| crystal | space group | method | result |
|---|---|---|---|
| tetragonal In<sub>2</sub>GaBAs<sub>4</sub> | I-42m | r2SCAN+SOC | unit cell volume 364.1 Å³; number of atoms in the cell 16; volume per atom 22.75 Å³ |
| trigonal Ni<sub>2</sub>BeSi<sub>2</sub> | P-3m1 | r²SCAN | conventional cell volume 56.05 Å³; number of atoms in the cell 5 |
| KLaTi2O6 | C2/m | r2SCAN+D3(BJ)-ATM | volume of the conventional unit cell 335.9 Å³; number of atoms in the cell 20 |
| rhombohedral NaLiTa<sub>2</sub>O<sub>6</sub> | R3 | SevenNet-l3i5 (machine-learned potential) | unit cell volume (hexagonal axes) 373.8 Å³; number of formula units Z 3 |